Computed values

InGeSb (R3m) by PET-OMAD-S (machine-learned potential) → cell volume (hexagonal axes) 462.5 Å³, number of atoms in the cell 18
tantalum trialuminide (TaAl₃) (Cmmm) by PBEsol → cell volume 128.7 Å³, number of atoms in the cell 8, volume per atom 16.08 Å³